DFT results

Crystal	Space group	System	Method	Remark	Result
IrMg23La6	Fm-3m	Mössbauer hyperfine parameters of 193Ir	r²SCAN	-	Ir isomer shift δ (vs. Ir metal) 3.76 mm/s; iridium quadrupole splitting Δ 0.00 mm/s
cuspidine (Ca4Si2O7F2)	-	La_Ca, 4e (0.03, 0.08, 0.32), under optimal growth conditions for forming this defect	r2SCAN with HSE06 band edges	further charges may be stable	ΔHf (EF = E_VBM + Eg/2) -0.92 eV
Hg2Cd2S2SeTe	Amm2	-	r²SCAN	-	formation energy from the elements -0.44 eV atom⁻¹
Cu3(SeO3)2F2	C2/m	-	r2SCAN+rVV10	-	vibrational Helmholtz free energy at 50 K 60 meV atom⁻¹; vibrational Helmholtz free energy at 100 K 57 meV atom⁻¹; vibrational Helmholtz free energy at 200 K 43 meV atom⁻¹; vibrational Helmholtz free energy at 298 K 21 meV atom⁻¹; vibrational Helmholtz free energy at 600 K -84 meV atom⁻¹; vibrational Helmholtz free energy at 1000 K -278 meV atom⁻¹
CsRbCa2As2	P4mm	-	r2SCAN + spin-orbit coupling	-	spin-orbit-induced spin splitting in the valence band 0.00 meV; spin-splitting coefficient αVB 0.07 eV Å; energy separation of the spin-split conduction bands 0.00 meV
Sr2Nb2O7	Cmc21	neutral O vacancy, site 4a at 0 0.3 0.21, O-rich	r²SCAN	-	formation enthalpy 5.82 eV
TeBr3	Cm	at a pressure of 1.5 GPa	r2SCAN+D3(BJ)	-	lowest optical-branch frequency at the BZ center (negative for an imaginary mode) 38.48 cm⁻¹
Sr3LiSbO6	R-3c	-	r²SCAN	-	static dielectric constant κ 14.1